{"formula": "Ge3 Se1 Sn1 Te3", "sg": "R3m", "xc": "PET-OMAD-S (machine-learned potential)", "volume [Å³/atom]": 26.0}
{"formula": "Co4 Ir1 Ti5", "sg": "P4/mmm", "xc": "DFT (r2SCAN)", "elastic constant (C11) [GPa]": 298, "elastic constant (C12) [GPa]": 110, "elastic constant (C13) [GPa]": 118, "elastic constant (C33) [GPa]": 300, "elastic constant (C44) [GPa]": 95.3, "elastic constant (C66) [GPa]": 92.9}
{"formula": "Cu1 Ti1 Zn6", "sg": "P4/mmm", "xc": "DFT (r2SCAN)", "plasma frequency [eV]": 5.18, "rms Fermi velocity [×10⁵ m/s]": 6.77, "resistivity times mean free path [×10⁻¹⁶ Ω m²]": 13.5, "lowest plasma frequency [eV]": 3.85, "highest plasma frequency [eV]": 5.74, "resistivity times mean free path along best axis [×10⁻¹⁶ Ω m²]": 11.4}
{"formula": "B1 Ir2 Si2 Sr2", "sg": "C2/m", "xc": "DFT (r2SCAN)", "field gradient Vzz (B) [×10²¹ V/m²]": -2.75, "field gradient's asymmetry (B)": 0.16, "quadrupole coupling size (B) [MHz]": 2.70, "highest NQR line (B) [MHz]": 1.35}
{"formula": "Sr3Si2As4", "sg": "C2/c", "case": "at 300 K", "xc": "r2SCAN+rVV10", "lattice thermal conductivity [W/(m K)]": 3.6, "isotopically pure lattice thermal conductivity [W/(m K)]": 3.7, "lattice thermal conductivity in 100 nm grains [W/(m K)]": 2.5, "lattice thermal diffusivity [mm²/s]": 2.5, "isochoric heat capacity [MJ/(m³ K)]": 1.44, "heat capacity weighted anharmonic linewidth percent of frequency": 0.98}
{"formula": "F6 Ga1 Ni1 Tl1", "sg": "P312", "case": "(11-20) facet, film 10.4 angstroms in thickness", "xc": "r2SCAN+rVV10", "surface electron affinity [eV]": 4.16}
{"formula": "Cu3 O12 Ta2 Ti2", "sg": "Pn-3", "case": "(210) facet", "xc": "r2SCAN+U", "remark": "may be polar", "surface energy [J/m2]": 1.48}
{"formula": "Ag1 Br4 K1 Na2", "sg": "Cmcm", "xc": "r2SCAN + SOC", "valence spin splitting [meV]": 0.00, "valence spin splitting coefficient α [eV Å]": 0.00, "conduction spin splitting [meV]": 0.00, "conduction spin splitting coefficient α [eV Å]": 0.00}
{"formula": "Cs2 F6 Ir1 K1", "sg": "Fm-3m", "case": "(110) facet, film 6.4 angstroms in thickness", "xc": "BLYP", "calculated band gap [eV]": 2.01}
{"formula": "Co1 Ga2 Ta1", "sg": "P4/mmm", "xc": "DFT (r2SCAN)", "states at Fermi level with spin-orbit coupling [per eV per atom]": 0.35}
{"formula": "Rh1 Si3 Tb1", "sg": "I4mm", "case": "electron transport", "xc": "r2SCAN + SOC", "remark": "The undoped crystal's own electrons and holes change the coefficient by 10 μV/K or more up to 10²¹ per cm³ at 300 K, up to 10²¹ at 600 K and up to 10²¹ at 900 K, and the second set's often at heavier doping and lower temperature too. Those values, of which some even have their sign reversed, hang on the overlap, and on giving electrons and holes the same relaxation time. In the DFT code and without spin-orbit coupling, HSE06 gives these bands no gap", "Seebeck coefficient at 300 K (doping 1e+18 per cm³) [μV/K]": 3, "Seebeck coefficient at 300 K (doping 1e+19 per cm³) [μV/K]": 3, "Seebeck coefficient at 300 K (doping 1e+20 per cm³) [μV/K]": 3, "Seebeck coefficient at 300 K (doping 1e+21 per cm³) [μV/K]": 4}
{"formula": "Ag3 Ba2 Bi4 Y1", "sg": "P-4m2", "xc": "r2SCAN+rVV10", "states at Fermi level with spin-orbit coupling [per eV per atom]": 0.46}
{"formula": "X1-Nd2SiO5", "xc": "DFT (r2SCAN)", "mean on site force constant (Nd) [N/m]": 217, "mean on site force constant (Si) [N/m]": 740, "mean on site force constant (O) [N/m]": 249}
{"formula": "SnN2F4", "sg": "P-1", "xc": "r2SCAN+rVV10", "mean Bader basin volume (Sn) [Å³]": 9.9, "mean Bader basin volume (N) [Å³]": 17.4, "mean Bader basin volume (F) [Å³]": 14.8}
{"formula": "Al1 Rh4 Ti5", "sg": "P4/mmm", "xc": "hybrid DFT (HSE06)", "volume [Å³/atom]": 14.8}
{"formula": "In1 K1 O2", "sg": "P63/mmc", "case": "under biaxial strain of -1% in the (11-20) plane", "xc": "r2SCAN+D4", "lowest optical phonon at the zone centre (negative if imaginary) [cm⁻¹]": 57.66, "mean electronic relative permittivity": 3.599, "long-wavelength refractive index (mean over directions)": 1.897}
{"formula": "Cd3 Se1 Te5 Zn3", "sg": "P3m1", "xc": "hybrid DFT (HSE06)", "lowest optical phonon at the zone centre (negative if imaginary) [cm⁻¹]": 21.44}
{"formula": "Ge2 Pt1 S2 Te2", "sg": "C2/m", "xc": "r2SCAN+rVV10", "remark": "may be too low, without LO-TO splitting", "highest phonon frequency [cm-1]": 350}
{"formula": "Al1 Cu1 Se4 Zn2", "sg": "I-42m", "case": "substitutional promethium on the copper site, growth conditions most conducive to defect formation", "xc": "r2SCAN with HSE06 band edges", "formation energy with Fermi level at valence band top (charge +2) [eV]": 0.81, "formation energy with Fermi level at valence band top (charge +1) [eV]": 2.52, "formation energy with Fermi level at valence band top (charge 0) [eV]": 4.43, "formation energy with Fermi level at valence band top (charge -1) [eV]": 7.22, "formation energy with Fermi level at valence band top (charge -2) [eV]": 9.52}
{"formula": "Co3 Ni2 Pt3", "sg": "Immm", "xc": "DFT (r2SCAN)", "shear modulus [GPa]": 94.7, "Young's modulus [GPa]": 248, "Poisson ratio": 0.31, "density [g/cm³]": 14.4, "hydrostatic bulk modulus [GPa]": 215, "universal anisotropy index": 0.91}
{"formula": "Li1 Nb1 O2", "sg": "P63/mmc", "case": "hydrogen in an interstitial position", "xc": "the study of a defect in HSE06 (with r2SCAN's lattice and size correction)", "defect's donor level by HSE06, below the conduction-band bottom [eV]": 0.80, "defect's acceptor level by HSE06, above the valence-band top [eV]": 1.95, "defect's deepest level by HSE06, from the nearer band edge [eV]": 0.80, "formation energy of interstitial H⁺ at the valence-band top, from H2 gas, by HSE06 [eV]": 1.79}
{"formula": "As1 F6 K3", "sg": "P21/c", "xc": "r2SCAN + SOC", "valence spin splitting [meV]": 0.00, "valence spin splitting coefficient α [eV Å]": 0.00, "conduction spin splitting [meV]": 0.00, "conduction spin splitting coefficient α [eV Å]": 0.00}
{"formula": "H1 Na1 Se1 Zn1", "sg": "R-3m", "xc": "M11-L", "calculated band gap [eV]": 2.94}
{"formula": "K17SrMg9OF35", "sg": "I4mm", "xc": "r2SCAN+rVV10", "volume [Å³/atom]": 14.4}
{"formula": "Cr1 H2 Ti2", "sg": "I4/mmm", "xc": "DFT (r2SCAN)", "calculated band gap [eV]": 0.00}
{"formula": "In2 La3 Sr1", "sg": "Pmm2", "xc": "DFT (r2SCAN)", "volume [Å³/atom]": 34.0}
{"formula": "Ga2 La1 Ni4 Y2", "sg": "C2/m", "xc": "DFT (r2SCAN)", "nearest neighbours (Ni–Ga) [Å]": 2.43, "nearest neighbours (La–Ni) [Å]": 2.77, "nearest neighbours (Y–Ni) [Å]": 2.81}
{"formula": "Cd2 Hg1 Se3", "sg": "Cc", "case": "electron transport", "xc": "HSE06 + SOC", "Seebeck coefficient at 300 K (doping 1e+18 per cm³) [μV/K]": -178, "Seebeck coefficient at 300 K (doping 1e+19 per cm³) [μV/K]": -55}
{"formula": "Sr2CuGaO3S", "sg": "P4/nmm", "case": "N on S's site, in the growth that favours it most", "xc": "r2SCAN with HSE06 band edges", "formation energy with Fermi level at valence band top (charge -1) [eV]": 4.30}
{"formula": "J-phase Y4Si2O7N2", "xc": "hybrid DFT (HSE06)", "calculated least direct gap [eV]": 5.03}
{"formula": "Ga2 S4 Sr1", "sg": "I422", "case": "T = 300 K", "xc": "DFT (r2SCAN)", "lattice thermal conductivity [W/(m K)]": 3.6, "isotopically pure lattice thermal conductivity [W/(m K)]": 3.6, "lattice thermal conductivity in 100 nm grains [W/(m K)]": 2.7, "lattice thermal diffusivity [mm²/s]": 2.3, "isochoric heat capacity [MJ/(m³ K)]": 1.58, "heat capacity weighted anharmonic linewidth percent of frequency": 2.5}
{"formula": "film of PtIn2 on diamond (001)", "xc": "r2SCAN with HSE06 band edges", "remark": "this method failed its lab check", "electron barrier [eV]": 4.57, "hole barrier [eV]": 0.73}